Calculated properties

LiC2HO4·H2O (P1, No. 1) was studied in r²SCAN, where its E_above_hull equals 54 meV/atom, its crystal binding energy relative to isolated atoms equals 4.76 eV atom⁻¹ and its mass per unit volume equals 1.88 g/cm3. Na4DySc3Te8 (R-3m, No. 166) was studied in r²SCAN+rVV10 (remark: 4f levels left out), where its E_above_hull equals 6 meV/atom, its mass per unit volume equals 5.03 g/cm3 and its heat of formation with spin-orbit effects included equals -1.431 eV atom⁻¹. Na2Fe(SO4)2·4H2O (P2_1/c, No. 14) was studied in r²SCAN+U, where its E_above_hull equals 0.0 meV/atom and its mass per unit volume equals 2.44 g/cm3. Within r²SCAN, LiTl3F6 (Fm-3m, No. 225) is found to have an E_above_hull of 10 meV/atom, a crystal binding energy relative to isolated atoms of 3.54 eV atom⁻¹, a mass per unit volume of 7.97 g/cm3 and a heat of formation with spin-orbit effects included of -2.177 eV atom⁻¹. Within r²SCAN+U+rVV10, KMnBr2F (P4/mmm, No. 123) is found to have an E_above_hull of 27 meV/atom and a mass per unit volume of 3.76 g/cm3. CaPd(BO3)2 (R-3) was studied in r²SCAN, where its E_above_hull equals 20 meV/atom, its crystal binding energy relative to isolated atoms equals 5.74 eV atom⁻¹ and its mass per unit volume equals 4.16 g/cm3. RbBe2AsH2 (Cmcm, No. 63) was studied in r²SCAN, where its E_above_hull equals 0.0 meV/atom, its crystal binding energy relative to isolated atoms equals 3.05 eV atom⁻¹ and its mass per unit volume equals 2.93 g/cm3. Within r²SCAN+rVV10, C2H6NI2 (P-1) is found to have an E_above_hull of 91 meV/atom, a crystal binding energy relative to isolated atoms of 3.62 eV atom⁻¹, a mass per unit volume of 3.16 g/cm3 and a heat of formation with spin-orbit effects included of -0.241 eV atom⁻¹.